Computed values

HSEsol, of the electrons alone, at long wavelengths gives ordered Mg0.25Cd0.75S (P-43m, cubic) a birefringence Δn of 0.000 and a refractive index of 2.202.

HSE06 + SOC predicts that holes in Sc3TlC (Pm-3m) has a thermopower at 300 K for a doping level of 1e+18 cm⁻³ of -42 uV/K, a thermopower at 300 K for a doping level of 1e+19 cm⁻³ of -35 uV/K, a thermopower at 300 K for a doping level of 1e+20 cm⁻³ of 54 uV/K and a thermopower at 300 K for a doping level of 1e+21 cm⁻³ of 40 uV/K.

r2SCAN meta-GGA gives MoCoPt2 (Pmma, orthorhombic) a formation enthalpy of -0.22 eV/atom.

r2SCAN+rVV10 predicts that Ca2MgTe3 (C2/m, monoclinic) has a mass per unit volume of 4.50 g/cm³, an energy relative to competing phases of 32 meV per atom and a cohesive energy (E_coh) of 3.89 eV/atom.